Simulation summary

Within PET-OMat-S (machine-learned potential), GdNbO4 (C2/c) (-1% uniaxial strain along [010]) is found to have an average volume per atom of 13.1 A^3/atom.

Within r2SCAN with spin–orbit coupling, TaNiIr2 (P4/mmm) is found to have a m_orb(Ta) for M ∥ c of -0.004 μ_B.

Within r2SCAN, TaFeRuIr (Pmmm) is found to have a ruthenium electric field gradient (Vzz) of 6.79 ×10²¹ V/m², a Ru quadrupolar asymmetry parameter ηQ of 0.93, a Ru quadrupolar coupling constant CQ (absolute value) of 75.5 MHz and a highest zero-field quadrupole resonance frequency of the Ru nuclei of 20.2 MHz.

Within SCAN, Tl4CdHgSi2Se8 (P-42m) is found to have an E_f of -0.49 eV atom⁻¹.